Computed values

We ran r²SCAN+rVV10 on orthorhombic AuSbS3 (space group No. 62) and found that its magnetic moment is 0.00 μB per formula unit.